According to TPSS, Sr2TiIrO6 in P4/mmm has a unit cell volume (10 atoms) of 123.1 Å³.

According to HSE06, GaAg₂Ca₃ in P4/mmm, No. 123 has a volume of the conventional unit cell (6 atoms) of 155.2 Å³.

According to BEEF-vdW, CrZr₄N₅ in R3̄m, No. 166 has a unit cell volume (hexagonal axes, 30 atoms) of 344.9 Å³.

At the r2SCAN+D3(BJ) level, Na2La2Zr3O10 in I4/mmm shows a cell volume of 491.9 Å³ and a number of atoms in the cell of 34.

According to HSE06, wurtzite-derived Zn₂PN₃ has a unit cell volume of 251.5 Å³, a number of formula units Z of 4 and a volume per atom of 10.48 Å³.

At the MACE-MPA-0+D3(BJ) (machine-learned potential) level, orthorhombic-I HfO₂ in Pbca, No. 61 shows a cell volume (24 atoms) of 277.7 Å³ and a volume per atom of 11.57 Å³.

At the GGA-PBEsol level, RuNiAl2 in Cmmm shows a unit cell volume (Z = 4) of 200.6 Å³.

At the GGA-PBEsol level, IrBiSb in P21/c shows a unit cell volume (12 atoms) of 279.6 Å³ and a volume per atom of 23.30 Å³.

According to SevenNet-0 (machine-learned potential), PbLiBr₃ in P2₁/m, No. 11 has a volume of the unit cell (Z = 2) of 362.0 Å³.

At the BEEF-vdW level, AuKC₂ in P4/mmm, No. 123 shows a unit cell volume of 99.76 Å³ and a number of formula units Z of 1.

According to r2SCAN+rVV10, C₈H₆N₄OS in P1̄, No. 2 has a cell volume (40 atoms) of 422.0 Å³.

At the PBE+D3(BJ) level, ordered MgS₀.₄Se₀.₄Te₀.₂ in I4̄m2, No. 119 shows a volume of the unit cell of 523.8 Å³ and a number of atoms in the cell of 20.

At the r2SCAN+rVV10 level, Sn₅SSe₄ in C2/m, No. 12 shows a unit cell volume of 524.8 Å³, a number of formula units Z of 2 and a volume per atom of 26.24 Å³.

According to AM05, LiTiIrSi in F-43m has a volume of the conventional unit cell (Z = 4) of 207.9 Å³.

According to LDA, Hf₂CN in P4/nmm, No. 129 has a conventional cell volume (8 atoms) of 92.46 Å³ and a volume per atom of 11.56 Å³.

At the r²SCAN level, YCrO2S in Imma shows a unit-cell volume (20 atoms) of 276.0 Å³.

According to HISS, WNbSi in Pnma, No. 62 has a unit cell volume of 183.1 Å³ and a number of formula units Z of 4.

At the r2SCAN+rVV10 level, AlScP in P4/nmm, No. 129 shows a unit cell volume of 1398 Å³ and a number of formula units Z of 26.

According to r²SCAN, full-Heusler SnCo₂Sc has a conventional cell volume (Z = 4) of 235.8 Å³.

At the PET-OMAD-S (machine-learned potential) level, ordered Ba₁.₅Sr₀.₅Ca₂Bi₂S in Amm2, No. 38 shows a conventional cell volume (28 atoms) of 974.1 Å³.

According to r²SCAN, Ti5SnSb2 in I4/mcm has a unit cell volume of 597.1 Å³ and a number of atoms in the cell of 32.

At the LDA level, SnZnO₂ in P4mm, No. 99 shows a volume of the conventional unit cell (4 atoms) of 61.49 Å³.

At the GGA-PBE level, GaAl2Sb2As in Imm2 shows a unit cell volume of 335.1 Å³, a number of formula units Z of 2 and a volume per atom of 27.93 Å³.

At the GGA-PBEsol level, AlIn₄Sb₅ in R3m, No. 160 shows a unit-cell volume (hexagonal axes) of 1005 Å³, a number of formula units Z of 3 and a volume per atom of 33.49 Å³.